Formula, Symmetry, Method, Result
tetragonal Cu4Eu2BaSi16, "I4/mmm, No. 139", PBE+U, unit cell volume 827.5 Å³; number of formula units Z 2
InB4As5, Imm2, PET-MAD-S 1.6 (machine-learned potential), unit cell volume 318.9 Å³; number of atoms in the cell 20; volume per atom 15.95 Å³
monoclinic CoCaSr2S6, "P21/c, No. 14", PET-OMat-S (machine-learned potential), unit cell volume (Z = 2) 444.1 Å³
orthorhombic SnGe8C3, "Pmm2, No. 25", DFT (PBEsol), unit cell volume 215.4 Å³; number of formula units Z 1
trigonal Ti3Se5Te, "P3m1, No. 156", rVV10, unit cell volume (Z = 1) 210.8 Å³
Hf3Fe8Al, R3m, r2SCAN meta-GGA, "unit cell volume (hexagonal axes, Z = 3) 502.9 Å³; volume per atom 13.97 Å³"
Fe3Ru4Si, I4/mmm, HSE06 hybrid DFT, unit cell volume (Z = 2) 206.5 Å³
In5AlP2As4, R3, r2SCAN meta-GGA, "unit cell volume (hexagonal axes, Z = 3) 953.9 Å³; volume per atom 26.50 Å³"